Compound & Functional & Result \\
\hline
P6$_3$mc CdS (11$\bar{2}$0)/P6$_3$/mmc BN (0001) heterostructure & r2SCAN+rVV10 with HSE06 band edges & E$_v$(CdS) - E$_v$(BN) 0.258 eV; E$_c$(CdS) - E$_c$(BN) -3.07 eV \\
Ia-3 Lu2O3(110) on Fm-3m HfO2(110) & r2SCAN+rVV10 with HSE06 band edges & E$_v$(Lu$_2$O$_3$) - E$_v$(HfO$_2$) -0.40 eV; E$_c$(Lu$_2$O$_3$) - E$_c$(HfO$_2$) -0.11 eV \\
F-43m ZnTe(111)B on P-3m1 CaCd2As2(0001) & r2SCAN+rVV10 with HSE06 band edges & E$_v$(ZnTe) - E$_v$(CaCd$_2$As$_2$) -1.03 eV; E$_c$(ZnTe) - E$_c$(CaCd$_2$As$_2$) 0.10 eV \\
Fm$\bar{3}$m PbSe (110)/Pnma YScO$_3$ (100) heterostructure & r2SCAN+rVV10 with HSE06 band edges & E$_v$(PbSe) - E$_v$(YScO$_3$) 2.68 eV \\